First-principles data

| Crystal | Space group | Functional | Result |
|---|---|---|---|
| Hg₂SnSe₄ | P2₁2₁2₁ | r2SCAN+rVV10 | conventional cell volume 798.3 Å³; number of formula units Z 4; volume per atom 28.51 Å³ |
| ZrNbW₂Ge₂ | P4mm | r2SCAN+SOC | conventional cell volume 102.5 Å³; number of formula units Z 1 |
| Sc₂Ge₂Te₅ | P3̄m1 | rev-vdW-DF2 | conventional cell volume 256.8 Å³; number of atoms in the cell 9 |
| NbW | Cmmm | LDA | conventional cell volume (Z = 2) 64.66 Å³ |
| beta-copper aluminum dioxide | - | GGA-PBEsol | conventional cell volume 174.5 Å³; number of atoms in the cell 16; volume per atom 10.91 Å³ |
| TiGeO₄ | I4̄m2 | MACE-MPA-0 (machine-learned potential) | conventional cell volume (12 atoms) 136.9 Å³ |
| Ca₂Al | Pnma | r²SCAN | conventional cell volume (12 atoms) 367.3 Å³ |
| Ra₂PoO₅ | C2/c | r²SCAN | conventional cell volume 577.6 Å³; number of formula units Z 4 |